With DFT (r2SCAN), we obtain for La2Ni4AlSi3 (P-4m2) a La 5d projected DOS at the Fermi level (states/eV per La atom) of 0.80, a La 4f projected DOS at the Fermi level (states/eV per La atom) of 0.074, a Ni 3d projected DOS at the Fermi level (states/eV per Ni atom) of 0.62, an Al 3p projected DOS at the Fermi level (states/eV per Al atom) of 0.61 and a Si 3p projected DOS at the Fermi level (states/eV per Si atom) of 0.47.

With DFT (r2SCAN), we obtain for Ni3Zn (Pmmn) a spectral width of the indefinite-permittivity range of 0.00 eV and an average imaginary part of the interband relative permittivity (800–2500 nm) of 45.

With PET-OMat-S (machine-learned potential), we obtain for LaAg2HgSi (I4mm) a lowest zone-center optical phonon frequency (negative if imaginary) of 52.14 cm-1.

Calculations on KMnF2Cl2 (P4/mmm) with DFT (r2SCAN) yield a magnetization M of 0.67 μB per atom.

With hybrid DFT (HSE06), we obtain for a (110)-oriented slab of ScRu2Bi (thickness ~9 Å, Fe replacing the outermost Ru atoms) a DOS within ~0.2 eV of EF of 0.377 states/eV per atom, a near-EF spin polarization of -34.65 % and a maximum local spin moment of 3.074 μ_B.

Calculations on fluorine at the oxygen position (FO) in erbium phosphate (I4_1/amd) (at the defect's most favorable μ limit) with r2SCAN with HSE06 band edges yield a formation energy with the Fermi level at midgap of 1.63 eV.

Calculations on LiCrMo2O8 (P-1) with r2SCAN+U and HSE06 yield a static relative permittivity of 9.0.

With DFT (r2SCAN), we obtain for Mg3FePt12 (P4/mmm) an E_f of -0.55 eV per atom.

Calculations on NbSn2 (P6_222) with r2SCAN with the coupling to phonons yield an electronic heat capacity coefficient γel (r2SCAN functional) of 10.34 mJ/(mol K²).

With r2SCAN+rVV10, we obtain for Y6OsI10 (P-1) a me* at 14° from [10−1] of 5.3 m_e, a me* at 28° from [101] of 7.5 m_e and a conduction-band effective mass 5° off the ac-plane normal of 19 m_e.

Calculations on Sr3Au4Sb4 (Immm) with r2SCAN+rVV10 yield a mean Bader charge on strontium atoms of 1.47 e, a mean Bader charge on gold atoms of -0.88 e and a mean Bader charge on antimony atoms of -0.23 e.

With DFT (r2SCAN), we obtain for Ti6TaRh5 (Immm) a reflectance at 450 nm of 48 %, a reflectance at 550 nm of 62 %, a reflectance at 633 nm of 65 % and a reflectance at 650 nm of 65 %.

Calculations on InRhF6 (C2/m) with r2SCAN+rVV10 yield an E_f of -2.26 eV per atom.

With DFT (r2SCAN), we obtain for CrFe3Pd12 (P4/mmm) a cell volume per atom of 14.5 Å3/atom.

With DFT (r2SCAN), we obtain for Ag5SnSe6 (C2/m) a nearest-neighbour bond length d(Ag–Se) of 2.61 Å and a nearest-neighbour bond length d(Sn–Se) of 2.69 Å.

Calculations on Ni2FePdO6 (R3) with r2SCAN+U yield a saturation magnetisation μ_0M_s of 0.23 T and a spin polarisation at the Fermi level of -100 %.